DFT results

compound, space group, case, functional, remark, result
Sn5Rh3Ba2, "Ibam, No. 72", (121) surface, r2SCAN, -, work function 2.66 eV
Pd2PtSn, P4/mmm, -, r2SCAN, -, permittivity at 633 nm (ε1) -7.2; permittivity at 633 nm (ε2) 37
GaV2O6, Cm, -, r²SCAN+U, -, energy of formation -2.25 eV per atom
Y2CrCoSi2C, Cm, -, r2SCAN, -, Curie temperature 204 K; mean field temperature 291 K; Curie Weiss temperature 93 K
orthorhombic yttrium indate, -, -, r2SCAN, -, electron Frohlich coupling 2.14; electron polaron binding 117 meV; electron polaron mass 0.59 m_e; hole Frohlich coupling 4.04; hole polaron binding 225 meV; hole polaron mass 3.7 m_e
Zn4Ba3Si2, "C2/m, No. 12", -, r2SCAN, -, field gradient Vzz (Si) 0.79 ×10²¹ V/m²
Ca2RuIrGaSi, Pmm2, -, HSE06, -, bulk modulus 65 GPa
RuTaAs, "F-43m, No. 216", Sn on the As site, HSE06, -, transition level above valence band (0/-1) 0.01 eV; transition level below conduction band (0/-1) 1.32 eV
Ir6CoCr, "P-6m2, No. 187", -, r2SCAN, -, "sizes of spin moments (with spin-orbit coupling, Cr) 2.12 μB; sizes of spin moments (with spin-orbit coupling, Co) 2.14 μB; sizes of spin moments (with spin-orbit coupling, Ir) 0.39 μB; net spin moment (with spin-orbit coupling) 2.23 μB per formula unit"
Fr2C2O4·H2O, "C2/c, No. 15", -, r2SCAN, -, energy above hull 45 meV/atom; density 4.78 g/cm³; formation energy with spin-orbit coupling -1.471 eV/atom
orthorhombic neodymium manganite, -, -, r²SCAN+U, -, elastic constant (C44) 87.5 GPa; elastic constant (C55) 79.9 GPa; elastic constant (C66) 92.5 GPa
SiC, P3m1, +3% uniaxial strain along [11-20], Vashishta (force field), -, lowest optical phonon at the zone centre (negative if imaginary) 148.2 cm⁻¹
BaGa4O7, P63/m, electrons, HSE06 + SOC, -, Seebeck coefficient at 300 K (doping 1e+18 per cm³) -347 μV/K; Seebeck coefficient at 300 K (doping 1e+19 per cm³) -162 μV/K; Seebeck coefficient at 300 K (doping 1e+20 per cm³) -49 μV/K
VN (100)/RbHoS2 (0001) junction, -, -, r²SCAN+rVV10, this method failed a lab check: work of separation, work of separation 0.284 J/m²
PdBa4SeBr2, "P2/m, No. 10", -, HSE06, -, theoretical band gap 0.00 eV
Zr0.875Ru0.125O2, "P2_1/c, No. 14", random solid solution, HSE06, -, theoretical band gap 2.21 eV
YCrO3, Pnma, -, HSE06, not the ground state, net moment 0.60 μB per atom
ZrSc2YSb2, "I4mm, No. 107", "(100) surface, film 6.2 angstroms in thickness", HSE12s, -, work function 3.35 eV
Al4BN4P, R3m, at 1 GPa, PBEsol, -, volume 10.8 Å³ per atom
AuAgNa6O2, "P-6m2, No. 187", -, LAK, doubtful: it includes the strain energy of another functional's geometry, energy of formation -0.83 eV per atom
AlRh3La2Si4, "P-4m2, No. 115", -, r2SCAN, -, absorption of a small sphere in water (400 to 700 nm) 19 μm²/μm³; absorption of a small sphere in water (700 to 1350 nm) 6.6 μm²/μm³
AlInSr2O5, "Cmc2_1, No. 36", temp. 600 K, r2SCAN, -, lattice thermal conductivity 2.5 W/(m K); isotopically pure lattice thermal conductivity 2.5 W/(m K); lattice thermal conductivity in 100 nm grains 2.2 W/(m K); lattice thermal diffusivity 0.90 mm²/s; isochoric heat capacity 2.82 MJ/(m³ K); heat capacity weighted anharmonic linewidth percent of frequency 4.9
PtZrS3Te, "P3m1, No. 156", +0.5% equibiaxial strain in (0001), r²SCAN+D3(BJ), -, lowest optical phonon at the zone centre (negative if imaginary) 28.28 cm⁻¹
Au2Pd2Mo, "P-3m1, No. 164", -, GW (G0W0@PBEsol), -, density of states within about 0.2 eV of the Fermi level 0.755 states/eV per atom